DFT results

Compound & Space group & Case & Theory & Remark & Result \\
\hline
NaCsP$_{3}$ & No. 69 & - & DFT-HSE06 & - & calculated band-gap energy 0.6 eV \\
P21/m HfSe3(001) on Immm CsS(011) & - & - & r2SCAN+rVV10 & - & work of separation W$_{sep}$ 0.26 J m-2; minimum atom–atom distance between film and substrate 3.64 Å; interface dipole Δ 1.77 eV \\
Fe$_{74}$Sn$_{26}$ metallic glass & - & - & DFT-r2SCAN & a learned potential made the glass; some cells are partly ordered; this method failed its lab check & κ$_{L}$(300 K) 0.58 W/mK \\
LiBrO$_{4}$·H$_{2}$O & No. 15 & - & DFT-r2SCAN & - & r²SCAN energy gap without spin-orbit interaction 4.23 eV \\
L11 CuPt & - & at 6 GPa & DFT-HSE06 & - & D(E) averaged from about 0.2 eV below to about 0.2 eV above E$_{F}$ 0.289 states/eV per atom; mean Fermi speed 10.79 10⁵ m/s \\
ZnRh$_{4}$La$_{2}$As$_{3}$ & No. 115 & - & DFT-r2SCAN & - & bare conduction-electron plasma energy E$_{p}$ 3.04 eV; minimum principal-axis bare plasma energy ħω_p,min 1.88 eV; energy of the lowest plasmon mode 13.92 eV; solar energy absorption of an opaque layer 48 %; T$_{lum}$ (film thickness 10 nm) 28 %; width of the hyperbolic region 0.00 eV \\
Ga$_{5}$InSr$_{3}$Ba$_{2}$ & No. 187 & - & DFT-r2SCAN & - & formation enthalpy -0.5 eV/atom \\
RhZrHf$_{2}$ & No. 123 & -0.8% uniaxial strain along [110] & DFT-HSE06 & without LO-TO splitting & highest optical phonon frequency at Γ 184 cm^-1 \\
Na3Sc3ZrSe8 & R-3m & - & DFT-r2SCAN & - & unsigned quadrupole coupling constant (QCC) of Sc 1.11 MHz; highest zero-field quadrupole resonance frequency of the Sc nuclei 0.218 MHz; EFG V$_{zz}$ (Zr) -0.057 ×10²¹ V/m²; asymmetry parameter of the electric field gradient at Zr 0.00; unsigned quadrupole coupling constant (QCC) of Zr 0.243 MHz; highest zero-field quadrupole resonance frequency of the Zr nuclei 0.073 MHz \\
RbEuHgSe3 & Cmcm & - & r2SCAN+rVV10 & - & EFG V$_{zz}$ (Rb) 0.84 ×10²¹ V/m²; unsigned quadrupole coupling constant (QCC) of Rb 2.72 MHz; highest zero-field quadrupole resonance frequency of the Rb nuclei 1.37 MHz \\
EuOs2P2 & I4/mmm & - & DFT-r2SCAN & - & rms atomic displacement of europium per Cartesian direction at 298 K 0.097 Å; rms atomic displacement of osmium per Cartesian direction at 298 K 0.079 Å; rms atomic displacement of phosphorus per Cartesian direction at 298 K 0.081 Å \\
SnIrCa & No. 189 & - & DFT-r2SCAN & - & NN Ir–Sn separation 2.74 Å; NN Ca–Ir separation 2.97 Å \\
RuTl$_{2}$Br$_{2}$F$_{4}$ & No. 2 & - & DFT-r2SCAN & - & energy above the convex hull 0.0 meV atom⁻¹; energy of cohesion 3.46 eV/atom; mass density 5.75 g/cc; formation energy with SOC -1.571 eV/atom \\
GaScN$_{2}$ & No. 12 & - & DFT-PBEsol & - & average volume per atom 10 Å3/atom \\
anatase TiO2 & I41/amd & vacancy of O next to a vacancy of Ti & DFT-r2SCAN & the host may rearrange around v_O–v_Ti(+1); the host may rearrange around v_O–v_Ti(0) & metastable donor level (0/+) above E$_{v}$ 0.91 eV \\
GaZn$_{11}$Mg & No. 12 & - & DFT-r2SCAN & - & perceptual lightness L* 93; redness (a*) 0.00; CIELAB b* 0.00; C*$_{ab}$ 0.00 \\